[r2SCAN+rVV10] Y2HgTe (Cmcm, no. 63): energy of the cheapest swap of two unlike atoms = 0.89 eV